DFT results

formula	theory	remark	result
CaMg<sub>2</sub>As<sub>2</sub> (0001)/Cs<sub>2</sub>PbCl<sub>6</sub> (111)	r²SCAN+rVV10	-	separation work 1.11 J/m²; minimum distance across the interface d<sub>min</sub> 2.31 Å; interfacial dipole -2.65 eV
hexagonal MoS<sub>2</sub> (0001)/CuPN<sub>2</sub> (110)	r²SCAN+rVV10	-	separation work 0.47 J/m²; minimum distance across the interface d<sub>min</sub> 2.26 Å; interfacial dipole -0.39 eV
Pmn21 Cu2HgSiSe4(010) on Pnma YF3(101)	r²SCAN+rVV10	-	separation work 0.43 J/m²; minimum distance across the interface d<sub>min</sub> 2.24 Å; interfacial dipole -0.10 eV
NdSe (100)/SnSe (010) [Cmcm]	r²SCAN+rVV10	this method failed a lab check: work of separation	separation work 0.82 J/m²
P41212 Ti5Si4(100) on F-43m AlSb(110)	r²SCAN+rVV10	this method failed a lab check: work of separation	separation work 1.90 J/m²
NaCl (100)/Sr<sub>2</sub>Sn (001)	r²SCAN+rVV10	-	separation work 0.406 J/m²; minimum distance across the interface d<sub>min</sub> 3.09 Å; interfacial dipole -0.719 eV
IrO<sub>2</sub> (101)/MoSe<sub>2</sub> (0001)	r²SCAN+rVV10	this method failed a lab check: work of separation	separation work 0.55 J/m²
Cd(0001) on TaN(10−11) (ε-TaN structure)	r²SCAN+rVV10	-	ideal work of separation (W<sub>sep</sub>) 1.51 J/m²; work of adhesion W<sub>ad</sub> (at most 2γ_metal) 0.92 J/m²; equilibrium contact angle 0 degrees; interfacial separation 2.07 Å
Hf (10-10)/Lu<sub>2</sub>Ti<sub>2</sub>O<sub>7</sub> (100)	r²SCAN+rVV10	this method failed a lab check: work of separation	separation work 2.52 J/m²
Sr<sub>2</sub>NI (10-14)/BaSnO<sub>3</sub> (110)	r²SCAN+rVV10	-	separation work 0.853 J/m²; minimum distance across the interface d<sub>min</sub> 2.42 Å; interfacial dipole -0.941 eV
Ru(0001) on Mo2C(111) (ζ-Fe2N structure)	r²SCAN+rVV10	this method failed its lab check	ideal work of separation (W<sub>sep</sub>) 4.27 J/m²; work of adhesion W<sub>ad</sub> (at most 2γ_metal) 4.27 J/m²; equilibrium contact angle 72 degrees
MnGa (001)/NiTe<sub>2</sub> (0001)	r²SCAN+rVV10	-	separation work 1.78 J/m²; minimum distance across the interface d<sub>min</sub> 2.58 Å
Bi<sub>2</sub>GeTe<sub>4</sub> (0001)/Te (10-10)	r²SCAN+rVV10	-	separation work 0.24 J/m²; minimum distance across the interface d<sub>min</sub> 3.51 Å
TaRuSb (110)/cubic CdSe (110)	r²SCAN+rVV10	-	separation work 1.65 J/m²; minimum distance across the interface d<sub>min</sub> 2.57 Å; interfacial dipole 0.03 eV
Sb (0001) [R-3m]/BaNiO3 (10-10) [P63/mmc] interface	r²SCAN+rVV10	this method failed a lab check: work of separation	separation work 0.31 J/m²
Sr<sub>3</sub>GaN<sub>3</sub> (0001)/Bi<sub>2</sub>GeTe<sub>4</sub> (0001)	r²SCAN+rVV10	-	separation work 0.54 J/m²; minimum distance across the interface d<sub>min</sub> 2.97 Å
ThCl<sub>4</sub> (001)/Ba<sub>3</sub>P<sub>4</sub> (110)	r²SCAN+rVV10	-	separation work 0.714 J/m²; minimum distance across the interface d<sub>min</sub> 2.67 Å; interfacial dipole 1.46 eV
CuS<sub>2</sub> (100)/PdAs<sub>2</sub> (100)	r²SCAN+rVV10	-	separation work 1.48 J/m²; minimum distance across the interface d<sub>min</sub> 2.42 Å; work function difference (film minus the substrate) 0.290 eV
Cu<sub>2</sub>SnTe<sub>3</sub> (121)/Ta<sub>2</sub>O<sub>5</sub> (100)	r²SCAN+rVV10	this method failed a lab check: work of separation	separation work 0.43 J/m²
Pmc21 AlGaN2(100) [wurtzite (11-20)] on Pmc21 InGaN2(010) [wurtzite (10-10)]	r²SCAN+rVV10	-	separation work 2.05 J/m²; minimum distance across the interface d<sub>min</sub> 1.55 Å; interfacial dipole -0.27 eV
Cmcm Sr2Ta2O7(010) on Pnma Ca2SiO4(100)	r²SCAN+rVV10	-	separation work 1.12 J/m²; minimum distance across the interface d<sub>min</sub> 2.35 Å; interfacial dipole 1.02 eV
P63/mmc MoS2(0001) on R-3 ZnGeO3(0001)	r²SCAN+rVV10	-	separation work 0.478 J/m²; minimum distance across the interface d<sub>min</sub> 2.69 Å; interfacial dipole -0.489 eV
cubic GeTe (100)/AlGaAs<sub>2</sub> (100) [zincblende (110)]	r²SCAN+rVV10	-	separation work 0.72 J/m²; minimum distance across the interface d<sub>min</sub> 2.53 Å; interfacial dipole -0.88 eV
Gd<sub>2</sub>BiO<sub>2</sub> (001)/Bi<sub>2</sub>SiO<sub>5</sub> (100)	r²SCAN+rVV10	this method failed a lab check: work of separation	separation work 3.18 J/m²